First-principles data

1. yttrium orthoferrite [P63/mmc]: r2SCAN unit cell volume 125.4 Å³, number of atoms in the cell 10
2. SiGe5Sb8 [Pm]: r2SCAN unit cell volume 470.8 Å³, number of formula units Z 1
3. SrAlSnH [P3m1]: PET-OMAD-S (machine-learned potential) unit-cell volume (Z = 1) 85.63 Å³
4. ScAgSn2 [P4/mmm]: r2SCAN volume of the unit cell 86.36 Å³, number of atoms in the cell 4, volume per atom 21.59 Å³
5. PdAuZn2 [P4/mmm]: r2SCAN cell volume 59.04 Å³, number of formula units Z 1, volume per atom 14.76 Å³
6. Pt3Sb2Se2 [I213]: PBE unit cell volume (28 atoms) 608.2 Å³
7. CuZr2 [I4/mmm]: PBE unit-cell volume (6 atoms) 116.8 Å³
8. LuCoSi [P4/nmm]: r2SCAN cell volume (6 atoms) 97.08 Å³, volume per atom 16.18 Å³
9. NbNiCu2 [P4mm]: HSE06 unit cell volume 52.12 Å³, number of atoms in the cell 4
10. titanium dichloride [Fm-3m]: SevenNet-l3i5 (machine-learned potential) unit-cell volume (Z = 4) 251.5 Å³
11. Sr9Sb2Te6 [P-4m2]: r2SCAN+rVV10 unit cell volume (Z = 1) 642.1 Å³
12. SrSnF6 [R-3]: r2SCAN volume of the conventional unit cell (hexagonal axes, 24 atoms) 489.1 Å³
13. Pb2Cd2SnS5 [R3m]: PBEsol unit cell volume (hexagonal axes, 30 atoms) 683.7 Å³
14. cubic rubidium hexafluoromanganate(IV): r2SCAN unit cell volume 604.1 Å³, number of formula units Z 4
15. MgYAu2 [Amm2]: PET-OMAD-S (machine-learned potential) unit cell volume (8 atoms) 169.1 Å³, volume per atom 21.14 Å³
16. BaSrCdAs2 [Cmc21]: r2SCAN+D4 volume of the conventional unit cell (20 atoms) 605.6 Å³
17. Co4GeAs [P-6m2]: SevenNet-0 (machine-learned potential) conventional cell volume (6 atoms) 69.96 Å³
18. zinc-blende scandium nitride: AFQMC unit cell volume (Z = 4) 116.0 Å³
19. AlB7N8 [Imm2]: GFN1-xTB (tight binding) (remark: doubtful: it relaxed to a cell whose proportions differ from the given one's by over 8%) unit cell volume 339.7 Å³, number of atoms in the cell 32
20. Nb4Sn3 [I4/mmm]: PET-OMat-S (machine-learned potential) unit cell volume (Z = 2) 278.8 Å³
21. Nd5ThSb6 [C2/m]: r2SCAN+rVV10 volume of the conventional unit cell (Z = 2) 776.6 Å³
22. indium(I) chloride [Fm-3m]: PBE conventional cell volume (Z = 4) 270.5 Å³, volume per atom 33.81 Å³
23. TaNbW2Co6Ni6 [Imm2]: PET-OMat-S (machine-learned potential) conventional cell volume (32 atoms) 380.8 Å³
24. CoAsO4 [Imma]: PET-OMat-S (machine-learned potential) unit cell volume 259.0 Å³, number of formula units Z 4
25. La4ScSb5 [I4/mmm]: r2SCAN+rVV10 volume of the conventional unit cell (Z = 2) 662.4 Å³, volume per atom 33.12 Å³
26. hafnium nitride bromide [Pmmn]: rev-vdW-DF2 volume of the unit cell (Z = 2) 127.4 Å³, volume per atom 21.23 Å³
27. Cd2Zn3 [P-3m1]: PET-MAD-S 1.6 (machine-learned potential) conventional cell volume 95.49 Å³, number of atoms in the cell 5
28. LiRhIn2 [Fm-3m]: PBEsol conventional cell volume 265.4 Å³, number of atoms in the cell 16
29. BaIn4Si3 [P4/mmm]: PET-MAD-S 1.6 (machine-learned potential) (remark: doubtful: it relaxed to a cell whose proportions differ from the given one's by over 8%) unit-cell volume (8 atoms) 204.6 Å³
30. KAuO [I4/mmm]: PBE volume of the unit cell 547.7 Å³, number of formula units Z 8
31. K2SnAs2S6 [P-3]: r2SCAN+rVV10 cell volume V 277.4 Å³, number of formula units Z 1
32. YAlSi [P-6m2]: GAM (remark: doubtful: it relaxed to a cell whose proportions differ from the given one's by over 8%) conventional cell volume (3 atoms) 54.70 Å³